Calculated properties

compound, symmetry, theory, result
CaZrNi2, P4/mmm, DFT-r2SCAN, Ca 3d projected DOS at the Fermi level (states/eV per Ca atom) 0.39; Zr 4d projected DOS at the Fermi level (states/eV per Zr atom) 0.79; Ni 3d projected DOS at the Fermi level (states/eV per Ni atom) 0.40
GeO4Rh, Cmmm, DFT-r2SCAN, Rh 4d projected DOS at the Fermi level (states/eV per Rh atom) 0.37; Ge 4s projected DOS at the Fermi level (states/eV per Ge atom) 0.002; Ge 4p projected DOS at the Fermi level (states/eV per Ge atom) 0.006; O 2p projected DOS at the Fermi level (states/eV per O atom) 0.095
Al3CaSc5, P6_3/mcm, DFT-r2SCAN, Ca 3d projected DOS at the Fermi level (states/eV per Ca atom) 0.27; Sc 3d projected DOS at the Fermi level (states/eV per Sc atom) 1.05; Al 3p projected DOS at the Fermi level (states/eV per Al atom) 0.17
As4MgPd3Sr2, P-4m2, DFT-r2SCAN, Sr 4d projected DOS at the Fermi level (states/eV per Sr atom) 0.15; Pd 4d projected DOS at the Fermi level (states/eV per Pd atom) 0.30; As 4s projected DOS at the Fermi level (states/eV per As atom) 0.024; As 4p projected DOS at the Fermi level (states/eV per As atom) 0.37
Ce2N3Y, Immm, DFT-r2SCAN, Ce 5d projected DOS at the Fermi level (states/eV per Ce atom) 0.29; Ce 4f projected DOS at the Fermi level (states/eV per Ce atom) 1.74; Y 4d projected DOS at the Fermi level (states/eV per Y atom) 0.24; N 2p projected DOS at the Fermi level (states/eV per N atom) 0.037
Ga4Ir3Rh, P4/mmm, DFT-r2SCAN, Rh 4d projected DOS at the Fermi level (states/eV per Rh atom) 0.69; Ir 5d projected DOS at the Fermi level (states/eV per Ir atom) 0.39; Ga 4s projected DOS at the Fermi level (states/eV per Ga atom) 0.067; Ga 4p projected DOS at the Fermi level (states/eV per Ga atom) 0.10
BaCa2Si2, P2_1/m, DFT-r2SCAN, Ba 5d projected DOS at the Fermi level (states/eV per Ba atom) 0.16; Ca 3d projected DOS at the Fermi level (states/eV per Ca atom) 0.16; Si 3p projected DOS at the Fermi level (states/eV per Si atom) 0.39
F3Nb2O3, R-3m, DFT-r2SCAN, Nb 4d projected DOS at the Fermi level (states/eV per Nb atom) 1.13; O 2p projected DOS at the Fermi level (states/eV per O atom) 0.038; F 2p projected DOS at the Fermi level (states/eV per F atom) 0.028
CoNi2Rh, I-4m2, DFT-r2SCAN, Co 3d projected DOS at the Fermi level (states/eV per Co atom) 0.74; Ni 3d projected DOS at the Fermi level (states/eV per Ni atom) 0.82; Rh 4d projected DOS at the Fermi level (states/eV per Rh atom) 0.52
Al2BaGaMg, Imm2, DFT-r2SCAN, Ba 5d projected DOS at the Fermi level (states/eV per Ba atom) 0.53; Ga 4s projected DOS at the Fermi level (states/eV per Ga atom) 0.019; Ga 4p projected DOS at the Fermi level (states/eV per Ga atom) 0.41; Al 3p projected DOS at the Fermi level (states/eV per Al atom) 0.32
SrTe3, P4/mmm, r²SCAN+rVV10, Sr 4d projected DOS at the Fermi level (states/eV per Sr atom) 0.028; Te 5s projected DOS at the Fermi level (states/eV per Te atom) 0.017; Te 5p projected DOS at the Fermi level (states/eV per Te atom) 0.37
As4HfNi2Pd2TiZr, Pm, DFT-r2SCAN, As 4p projected DOS at the Fermi level (states/eV per As atom) 0.072
BeRu2V, P4/mmm, DFT-r2SCAN, V 3d projected DOS at the Fermi level (states/eV per V atom) 0.32; Ru 4d projected DOS at the Fermi level (states/eV per Ru atom) 0.63
Ni4YZn8, I4/mmm, DFT-r2SCAN, Y 4d projected DOS at the Fermi level (states/eV per Y atom) 1.24; Ni 3d projected DOS at the Fermi level (states/eV per Ni atom) 0.58; Zn 3d projected DOS at the Fermi level (states/eV per Zn atom) 0.014
MnPt5Sn, P4/mmm, DFT-r2SCAN, Mn 3d projected DOS at the Fermi level (states/eV per Mn atom) 0.21; Pt 5d projected DOS at the Fermi level (states/eV per Pt atom) 0.51; Sn 5s projected DOS at the Fermi level (states/eV per Sn atom) 0.055; Sn 5p projected DOS at the Fermi level (states/eV per Sn atom) 0.23
AlO6RhSr2, Fm-3m, DFT-r2SCAN, Sr 4d projected DOS at the Fermi level (states/eV per Sr atom) 0.045; Al 3p projected DOS at the Fermi level (states/eV per Al atom) 0.010; Rh 4d projected DOS at the Fermi level (states/eV per Rh atom) 1.27; O 2p projected DOS at the Fermi level (states/eV per O atom) 0.24
BaCa2O5Ru, Immm, DFT-r2SCAN, Ba 5d projected DOS at the Fermi level (states/eV per Ba atom) 0.021; Ca 3d projected DOS at the Fermi level (states/eV per Ca atom) 0.014; Ru 4d projected DOS at the Fermi level (states/eV per Ru atom) 0.57; O 2p projected DOS at the Fermi level (states/eV per O atom) 0.048
Y4GeBiTe2, P2/m, r²SCAN+rVV10, Y 4d projected DOS at the Fermi level (states/eV per Y atom) 0.43; Ge 4s projected DOS at the Fermi level (states/eV per Ge atom) 0.002; Ge 4p projected DOS at the Fermi level (states/eV per Ge atom) 0.072; Bi 6s projected DOS at the Fermi level (states/eV per Bi atom) 0.002; Bi 6p projected DOS at the Fermi level (states/eV per Bi atom) 0.074; Te 5s projected DOS at the Fermi level (states/eV per Te atom) 0.003
Mo2Ta5, C2/m, DFT-r2SCAN, Ta 5d projected DOS at the Fermi level (states/eV per Ta atom) 0.82; Mo 4d projected DOS at the Fermi level (states/eV per Mo atom) 0.50
Ag2LaMg3, P6/mmm, DFT-r2SCAN, La 5d projected DOS at the Fermi level (states/eV per La atom) 1.61; La 4f projected DOS at the Fermi level (states/eV per La atom) 0.15; Ag 4d projected DOS at the Fermi level (states/eV per Ag atom) 0.038
thulium tritelluride (TmTe3), Cmcm, r²SCAN+rVV10, Tm 5d projected DOS at the Fermi level (states/eV per Tm atom) 0.036; Te 5s projected DOS at the Fermi level (states/eV per Te atom) 0.017; Te 5p projected DOS at the Fermi level (states/eV per Te atom) 0.22
AuSe5Y6, C2/m, DFT-r2SCAN, Y 4d projected DOS at the Fermi level (states/eV per Y atom) 0.47; Au 5d projected DOS at the Fermi level (states/eV per Au atom) 0.063; Se 4p projected DOS at the Fermi level (states/eV per Se atom) 0.060
Ca3IrC4, C2/m, DFT-r2SCAN, Ca 3d projected DOS at the Fermi level (states/eV per Ca atom) 0.22; Ir 5d projected DOS at the Fermi level (states/eV per Ir atom) 0.23; C 2p projected DOS at the Fermi level (states/eV per C atom) 0.18
HfN4Sc2Y, P2/m, DFT-r2SCAN, Y 4d projected DOS at the Fermi level (states/eV per Y atom) 0.17; Sc 3d projected DOS at the Fermi level (states/eV per Sc atom) 0.24; Hf 5d projected DOS at the Fermi level (states/eV per Hf atom) 0.28; N 2p projected DOS at the Fermi level (states/eV per N atom) 0.051